DFT results

formula, space group, functional, Fermi-level density of states [per eV per atom]
tetragonal Ta4Cr, I4/m, r2SCAN, 1.05
rhombohedral CrP2S6, R3, r2SCAN+rVV10, 0.65